Calculations on BeCd3Se2Te2 in Pmm2 (on the lattice of BeHg3Se2Te2) with PBEsol yield a minimum optical phonon frequency ω_min at the Γ point (imaginary modes negative) of 30.41 cm^-1.
With HSE06, we obtain for MoPt8 in #139 a minimum optical phonon frequency ω_min at the Γ point (imaginary modes negative) of 81.45 cm^-1.
With HSE06, we obtain for AuCoP in #129 a minimum optical phonon frequency ω_min at the Γ point (imaginary modes negative) of 50.47 cm^-1.
Calculations on CoPt3Ni4 in P4/mmm with EAM (force field) yield a minimum optical phonon frequency ω_min at the Γ point (imaginary modes negative) of 52.09 cm^-1.
With PBEsol, we obtain for In2Al2P3As in Amm2 a minimum optical phonon frequency ω_min at the Γ point (imaginary modes negative) of 52.65 cm^-1, an orientation-averaged phonon thermal conductivity at 300 K of 23.46 W/m-K and a direction-averaged lattice contribution to the thermal conductivity at 300 K with every element isotopically pure of 23.51 W/m-K.
Calculations on NiAgC4N4 in #63 with r2SCAN+D3(BJ) yield a minimum optical phonon frequency ω_min at the Γ point (imaginary modes negative) of 16.48 cm^-1.
Calculations on Ba3MoO6 in #12 (+2% biaxial strain in the (010) plane, other dimensions held) with r2SCAN+D3(BJ) yield a minimum optical phonon frequency ω_min at the Γ point (imaginary modes negative) of 69.17 cm^-1, an average high-frequency dielectric constant of 4.419 and a static refractive index n(0) averaged over directions of 2.102.
With r2SCAN+D3(BJ), we obtain for ZrGe2O6 in #162 a minimum optical phonon frequency ω_min at the Γ point (imaginary modes negative) of 182.5 cm^-1, an average high-frequency dielectric constant of 4.263, a static refractive index n(0) averaged over directions of 2.065 and a birefringence n∥ − n⊥ relative to the optic axis of 0.003.
Calculations on SnSi3 in Cm (-1.5% biaxial strain in the (001) plane) with SevenNet-0 (machine-learned potential) yield a minimum optical phonon frequency ω_min at the Γ point (imaginary modes negative) of 75.62 cm^-1.
Calculations on PdSnTe in #216 with AM05 yield a minimum optical phonon frequency ω_min at the Γ point (imaginary modes negative) of 117.6 cm^-1.
Calculations on TiRuAl in #189 with PBEsol yield a minimum optical phonon frequency ω_min at the Γ point (imaginary modes negative) of 81.02 cm^-1.
Calculations on ordered Cs0.2Na0.8Cl in #71 with PET-OMat-S (machine-learned potential) yield a minimum optical phonon frequency ω_min at the Γ point (imaginary modes negative) of -68.30 cm^-1.
With LDA, we obtain for Cu2CdSnS2Te2 in #42 (at 2 GPa) a minimum optical phonon frequency ω_min at the Γ point (imaginary modes negative) of 39.36 cm^-1.
With PBEsol, we obtain for Ag2AuIn in #123 (on the lattice of Pd2AuIn) a minimum optical phonon frequency ω_min at the Γ point (imaginary modes negative) of 86.54 cm^-1.
With LDA, we obtain for MgScPtZn in #216 a minimum optical phonon frequency ω_min at the Γ point (imaginary modes negative) of 94.34 cm^-1.
Calculations on D019 Ti3Ga in P63/mmc with MACE-MPA-0 (machine-learned potential) yield a minimum optical phonon frequency ω_min at the Γ point (imaginary modes negative) of 105.8 cm^-1.
With SOGGA, we obtain for ordered Sn0.5Si0.125Ge0.375 in #8 a minimum optical phonon frequency ω_min at the Γ point (imaginary modes negative) of 32.84 cm^-1.
Calculations on Pd2AgAu in #10 with PBEsol yield a minimum optical phonon frequency ω_min at the Γ point (imaginary modes negative) of 81.61 cm^-1.
With PBEsol, we obtain for Zr2Co2Ag in #71 a minimum optical phonon frequency ω_min at the Γ point (imaginary modes negative) of 110.5 cm^-1.
Calculations on Hf2S in #194 (+2.4% biaxial strain in the (10-10) plane) with r²SCAN yield a minimum optical phonon frequency ω_min at the Γ point (imaginary modes negative) of 71.51 cm^-1.
Calculations on SrLa2Hg3 in #123 (+3% shear strain between [100] and [001]) with HSE06 yield a minimum optical phonon frequency ω_min at the Γ point (imaginary modes negative) of 39.37 cm^-1.
With r²SCAN, we obtain for chalcopyrite ZnGeP2 in #122 (-1.5% biaxial strain in the (001) plane) a minimum optical phonon frequency ω_min at the Γ point (imaginary modes negative) of 100.9 cm^-1, an average high-frequency dielectric constant of 10.55 and a static refractive index n(0) averaged over directions of 3.248. When unstrained ZnGeP2 (chalcopyrite, I-42d) is measured, the electronic permittivity is 10.07 and the refractive index is 3.1 (mid-infrared).
With PBEsol, we obtain for Y2Cu3Si in #166 a minimum optical phonon frequency ω_min at the Γ point (imaginary modes negative) of 122.0 cm^-1, a phonon contribution to the basal-plane electrical resistivity at 300 K of 50.37 micro-ohm cm, a phonon-induced electrical resistivity in the c direction at 300 K of 36.85 micro-ohm cm, a λe-ph of 0.544 and an electron MFP at 300 K of 3.555 nm.
Calculations on Li3Tl in #225 (+1% biaxial strain in the (111) plane, other dimensions held) with PBEsol yield a minimum optical phonon frequency ω_min at the Γ point (imaginary modes negative) of 179.9 cm^-1.